Ti3VC2As2 (space group P3m1); r2SCAN meta-GGA; unit-cell volume (Z = 1): 102.8 Å³
SrHfGeO5 (space group C2/c); r2SCAN+rVV10; unit-cell volume: 441.9 Å³; number of atoms in the cell: 32
ZrPdCuIn (space group P4_2/mmc); r2SCAN meta-GGA; unit cell volume: 137.6 Å³; number of formula units Z: 2; volume per atom: 17.20 Å³
NaReO4 (sodium rhenate(VII)) (space group I4_1/amd); DFT (PBEsol); cell volume V (24 atoms): 399.9 Å³
ZrW2O8 (zirconium tungstate) (space group C2/c); r2SCAN meta-GGA; unit cell volume: 569.8 Å³; number of formula units Z: 4
Sb2SSeTe (space group P2_1/m); DFT (PBE); cell volume V (10 atoms): 306.4 Å³
tetragonal strontium dicarbide; DFT (PBEsol); unit cell volume: 111.1 Å³; number of atoms in the cell: 6; volume per atom: 18.52 Å³
W2CoIr (space group Pmma); DFT (PBEsol); volume of the conventional unit cell: 221.1 Å³; number of formula units Z: 4; volume per atom: 13.82 Å³
WSTe (space group P-3m1); vdW-DF; cell volume V: 145.1 Å³; number of formula units Z: 2
Bi2Te (space group P-3m1); r2SCAN+rVV10; unit-cell volume: 100.1 Å³; number of atoms in the cell: 3
CaIrAlSi2 (space group I-4m2); r2SCAN meta-GGA; unit cell volume (Z = 2): 168.4 Å³
Na2PbHgBr6 (space group R3); r2SCAN+rVV10; unit cell volume (hexagonal axes, Z = 3): 920.7 Å³
Y2AuTe (space group Cmcm); r2SCAN+rVV10; unit-cell volume (16 atoms): 422.2 Å³
B2 MgAg (space group Pm-3m); TPSS; cell volume: 36.32 Å³; number of atoms in the cell: 2
Cs2Na2MgCd3Sb4 (space group Cm); r2SCAN meta-GGA; volume of the unit cell (24 atoms): 791.2 Å³; volume per atom: 32.97 Å³
W3TaS2Se4Te2 (space group P3m1); rev-vdW-DF2; cell volume V: 513.3 Å³; number of formula units Z: 2
W3MoS6O2 (space group Cm); PBE+D3(BJ); cell volume V: 391.8 Å³; number of atoms in the cell: 24; volume per atom: 16.32 Å³
BaIr (space group P6_3/mmc); PET-OMAD-S (machine-learned potential); cell volume V (Z = 2): 116.6 Å³; volume per atom: 29.15 Å³
K6H4ClF (space group C2/m); r2SCAN meta-GGA; unit-cell volume (Z = 2): 563.9 Å³; volume per atom: 23.50 Å³
CaCr2As2 (space group P-3m1); DFT (PBEsol) (remark: not the ground state); unit cell volume: 99.81 Å³; number of atoms in the cell: 5
Hf2S (dihafnium sulfide) (space group P6_3/mmc); r2SCAN+SOC; volume of the unit cell: 116.0 Å³; number of atoms in the cell: 6
CoFePt3Ni3 (space group P-4m2); MACE-MPA-0 (machine-learned potential); cell volume V: 104.7 Å³; number of atoms in the cell: 8
BN (space group P-6m2); rev-vdW-DF2; unit cell volume (Z = 2): 35.35 Å³
hexagonal palladium monotelluride; PET-OMAD-S (machine-learned potential); volume of the unit cell: 84.55 Å³; number of atoms in the cell: 4; volume per atom: 21.14 Å³